Calculated properties

| crystal | space group | method | result |
|---|---|---|---|
| platinum palladium germanide PtPd₃Ge₄ | Pm | r2SCAN | density ρ 10.29 g/cm³; average nearest-neighbor distance ⟨dNN⟩ 2.488 Å; lattice parameter a 5.749 Å; cell length b 3.627 Å; unit-cell parameter c 6.226 Å; interaxial angle β in the conventional cell 90.05 degrees |
| BC₂N | R3m | r2SCAN | density ρ 3.48 g/cm³; formation energy with respect to competing phases 281 meV per atom; crystal binding energy relative to isolated atoms 6.96 eV per atom |
| Hf3Pt2FeAl3 | P-62m | r2SCAN | density ρ 11.67 g/cm³; average nearest-neighbor distance ⟨dNN⟩ 2.639 Å; lattice parameter a 7.146 Å; unit-cell parameter c 3.417 Å; average nearest-neighbor distance at the 6-coordinate Fe site 2.492 Å |
| indium molybdenum oxide In₂MoO₆ | Pbcn | r2SCAN | density ρ 6.44 g/cm³; formation energy with respect to competing phases 49 meV per atom; crystal binding energy relative to isolated atoms 4.98 eV per atom |